Simulation summary

Within PET-OMAD-S (machine-learned potential), TiAgCuAl (P4mm, no. 99) is found to have an elastic constant C44 of 82.22 GPa, a ν_VRH of 0.296, a polycrystalline P-wave velocity of 5.277 km s⁻¹, a polycrystalline transverse sound velocity of 2.842 km s⁻¹ and an elastic Debye temperature θD of 385.8 K. Within r2SCAN+rVV10, ScGe2(010) grown on Cu3TaS4(100) is found to have a closest atomic contact across the interface of 2.31 angstrom. TaW4N5 (Amm2) was studied in MACE-MPA-0 (machine-learned potential), where its arithmetic mean of the Voigt and Reuss shear moduli equals 187.4 GPa, its VRH-averaged elastic modulus E equals 497.3 GPa, its ν_VRH equals 0.327, its polycrystalline P-wave velocity equals 6.674 km s⁻¹, its polycrystalline transverse sound velocity equals 3.385 km s⁻¹ and its elastic Debye temperature θD equals 524.1 K. Within r2SCAN, Ta4AlP (P4/mcc, no. 124) is found to have an ε1 at 633 nm of 6.1 and an Im(ε) at 633 nm of 26. Ca3Pt4Si4 (Immm) was studied in r2SCAN, where its ε1 at 633 nm equals -7.9 and its Im(ε) at 633 nm equals 11. monazite-type strontium chromate (at 300 K) was studied in r2SCAN, where its 3rd-order/2nd-order force ratio in percent for thermal displacements with classical statistics equals 14, its percentage contribution of four-phonon processes to the scattering of heat-carrying phonons equals 21 and its wave-like tunneling share of κL in percent equals 28. a MgSb2O6(100)/SnO2(100) junction was studied in r2SCAN+rVV10 with HSE06 band edges, where its VBO (film relative to the substrate) equals -0.119 eV and its CBO (film relative to the substrate) equals 0.300 eV. Within r2SCAN+rVV10, Cu2MgSiTe3S (Cm, no. 8) (at 600 K) is found to have a heat-carrier mean free path (median) of 55 nm, a median velocity of the phonons responsible for heat conduction of 2.0 km s⁻¹ and a median phonon lifetime (heat-carrying modes) of 23 ps. CsCaCuBr4 (P21/m, no. 11) was studied in r2SCAN+rVV10, where its energy separation between the two highest valence bands equals 0.02 eV. C14H12N4PbS2 (Pc) was studied in r2SCAN+rVV10, where its density of states effective mass for electrons equals 5.1 mₑ, its effective density of states in the conduction band at 300 K equals 2.9e+20 per cm³, its spacing of the two lowest CBs equals 0.00 eV, its hole eff. mass equals 5.3 mₑ, its valence-band density-of-states effective mass equals 4.9 mₑ and its effective DOS Nv (T = 300 K) equals 2.7e+20 per cm³. Within r2SCAN+U, CoCrWO6 (P42nm, no. 102) is found to have an rms vibrational amplitude of cobalt along a single axis at T = 0 K of 0.033 angstrom, an rms vibrational amplitude of chromium along a single axis at T = 0 K of 0.035 angstrom, an rms vibrational amplitude of tungsten along a single axis at T = 0 K of 0.025 angstrom and an rms vibrational amplitude of oxygen along a single axis at T = 0 K of 0.051 angstrom. a KSrPS4(010) slab (Pnma, no. 62) (terminated by a half layer of S over KSrPS2) was studied in r2SCAN+rVV10, where its mean in-plane tensile surface stress equals -0.1 N/m. Within r2SCAN, ReAlSi (I4mm, no. 107) is found to have an electronic contribution to the dielectric constant of 16.64, a lowest zone-centre optical mode frequency of 263 cm-1 and a highest Γ-point phonon frequency including LO–TO splitting of 482 cm-1. Within r2SCAN+rVV10, CrTi2Te6 (P-3m1, no. 164) (remark: metallic, and in good metals electrons carry most of the heat) is found to have a B/G ratio of 1.77, a longitudinal acoustic velocity of 3.12 km s⁻¹, a speed of sound (transverse waves) of 1.77 km s⁻¹, a Debye velocity of 1.97 km s⁻¹, a T_Debye of 196 K and a minimum phonon thermal conductivity of 0.41 W/mK. Rb2LiAlBi2 (Ibam, no. 72) was studied in HSE06, where its calculated lowest direct bandgap equals 1.18 eV, its calculated band gap with SOC equals 0.54 eV and its calculated lowest direct bandgap including spin-orbit interaction equals 0.58 eV. Zn4As7P (P1) was studied in r2SCAN, where its volumetric mass density equals 4.944 g/cm^3, its average nearest-neighbor distance equals 2.387 angstrom, its lattice constant a equals 5.316 angstrom, its lattice parameter b equals 5.354 angstrom, its unit-cell edge length c equals 9.641 angstrom and its mean interatomic distance between phosphorus and its 4 nearest neighbouring atoms equals 2.359 angstrom. a wurtzite-stannite Cu2CdSiS4(010) slab (terminated by 2 S over 2 Cu) was studied in r2SCAN, where its mean in-plane tensile surface stress equals 0.2 N/m. AlAs(110) grown on AlInN2(100) [wurtzite (11-20)] was studied in r2SCAN+rVV10, where its ideal work of separation (W_sep) equals 1.59 J/m², its closest atomic contact across the interface equals 1.85 angstrom and its interfacial dipole shift equals 0.757 eV. Within r2SCAN, Fe4Ni3Pd (Pmma, no. 51) is found to have a N_3d(EF) of Fe in states/(eV·Fe atom) of 0.66, a N_3d(EF) of Ni in states/(eV·Ni atom) of 0.36 and a N_4d(EF) of Pd in states/(eV·Pd atom) of 0.18. Within r2SCAN, Ir3Ge4 (C2/m) is found to have a resistivity–mean free path product along the worst axis of 28.9 ×10⁻¹⁶ Ω m². Within PET-OMat-S (machine-learned potential), TiRhCu2Ni2 (Imm2, no. 44) (1 + 1 superlattice) is found to have an elastic Debye temperature θD of 430.6 K. MgCo3Ga2 (P4/mmm) was studied in r2SCAN, where its density of states at the Fermi energy equals 0.37 per eV per atom. Within r2SCAN+rVV10, amorphous Sb20Si13Te35Se32 (remark: a learned potential made the glass) is found to have a specific mass of 4.88 g/cm^3. C2H3ClCuN (Pnma) was studied in r2SCAN+rVV10, where its energy above the hull (EAH) equals 254 meV per atom, its cohesion energy equals 4.27 eV atom⁻¹ and its volumetric mass density equals 2.41 g/cm^3.